First-principles data

hexagonal Ga$_2$NiPtTi$_2$ (space group P$\bar{6}$m2, #187) was studied in r²SCAN, where its energy above the convex hull equals 45 meV/atom, its cohesive energy (E$_{coh}$) equals 4.93 eV/atom, its density of states at the Fermi level equals 0.48 per eV per atom, its γ$_{bare}$ equals 6.72 mJ/(mol K²), its density ρ equals 9.30 g/cc and its ΔH$_f$ (incl. SOC) equals -0.697 eV/atom. Within r²SCAN, hexagonal RuY (space group P6$_3$/mmc, #194) is found to have an energy above the convex hull of 42 meV/atom, a cohesive energy (E$_{coh}$) of 5.49 eV/atom, a density of states at the Fermi level of 0.39 per eV per atom, a γ$_{bare}$ of 1.82 mJ/(mol K²) and a density ρ of 6.87 g/cc. Within r²SCAN, tetragonal NZr$_2$ (space group I4$_1$/amd, #141) is found to have an energy above the convex hull of 5 meV/atom, a cohesive energy (E$_{coh}$) of 6.76 eV/atom, a density of states at the Fermi level of 0.41 per eV per atom, a γ$_{bare}$ of 2.91 mJ/(mol K²) and a density ρ of 6.62 g/cc. Within r²SCAN, monoclinic Cl$_2$O$_7$Sm$_2$Ta$_2$ (space group C2/m, #12) is found to have a constant-volume heat capacity (Cv, 50 K) of 46 J/(mol K), a constant-volume heat capacity (Cv, 100 K) of 125 J/(mol K), a constant-volume heat capacity (Cv, 200 K) of 218 J/(mol K), a constant-volume heat capacity (Cv, 298 K) of 261 J/(mol K), a constant-volume heat capacity (Cv, 600 K) of 304 J/(mol K) and a constant-volume heat capacity (Cv, 1000 K) of 317 J/(mol K). NpMn2Si2 (space group I4/mmm) was studied in r²SCAN, where its energy above the convex hull equals 0.0 meV/atom, its cohesive energy (E$_{coh}$) equals 4.60 eV/atom, its density of states at the Fermi level equals 0.28 per eV per atom, its γ$_{bare}$ equals 3.35 mJ/(mol K²), its density ρ equals 7.89 g/cc and its ΔH$_f$ (incl. SOC) equals -0.553 eV/atom. Within r²SCAN, tetragonal Ti$_3$Zn (space group I4/mmm, #139) is found to have an energy above the convex hull of 28 meV/atom, a cohesive energy (E$_{coh}$) of 3.99 eV/atom, a density of states at the Fermi level of 0.87 per eV per atom, a γ$_{bare}$ of 8.20 mJ/(mol K²) and a density ρ of 5.36 g/cc. Within r2SCAN+rVV10, monoclinic La$_4$S$_8$Y$_3$ (space group C2/m, #12) is found to have an energy above the convex hull of 82 meV/atom, a cohesive energy (E$_{coh}$) of 6.01 eV/atom, a density of states at the Fermi level of 0.38 per eV per atom, a γ$_{bare}$ of 13.5 mJ/(mol K²) and a density ρ of 4.84 g/cc. The (110) surface of Heusler ZrNi2In (space group Fm-3m) (4.4 Å film) was studied in PBEsol+DMFT, where its electronic specific-heat coefficient γ equals 16.788 mJ/(mol K²). K2Sb(CO3)(PO4) (space group P21/m) was studied in r²SCAN, where its constant-volume heat capacity (Cv, 50 K) equals 58 J/(mol K), its constant-volume heat capacity (Cv, 100 K) equals 115 J/(mol K), its constant-volume heat capacity (Cv, 200 K) equals 174 J/(mol K), its constant-volume heat capacity (Cv, 298 K) equals 208 J/(mol K), its constant-volume heat capacity (Cv, 600 K) equals 260 J/(mol K) and its constant-volume heat capacity (Cv, 1000 K) equals 282 J/(mol K). orthorhombic CaO$_{10}$V$_4$ (space group Pmm2, #25) was studied in r2SCAN+U, where its vibrational entropy S$_{vib}$ at T = 50 K equals 18 J/(mol K), its vibrational entropy S$_{vib}$ at T = 100 K equals 66 J/(mol K), its vibrational entropy S$_{vib}$ at T = 200 K equals 176 J/(mol K), its vibrational entropy S$_{vib}$ at T = 298 K equals 273 J/(mol K), its vibrational entropy S$_{vib}$ at T = 600 K equals 489 J/(mol K) and its vibrational entropy S$_{vib}$ at T = 1000 K equals 668 J/(mol K). cubic RuTaW$_2$ (space group F$\bar{4}$3m, #216) was studied in PBEsol+DMFT, where its electronic specific-heat coefficient γ equals 6.984 mJ/(mol K²). Within r²SCAN, Y5Si2Bi (space group I4/mcm) is found to have an energy above the convex hull of 27 meV/atom, a cohesive energy (E$_{coh}$) of 4.83 eV/atom, a density of states at the Fermi level of 0.69 per eV per atom, a γ$_{bare}$ of 12.96 mJ/(mol K²), a density ρ of 5.59 g/cc and a ΔH$_f$ (incl. SOC) of -0.787 eV/atom.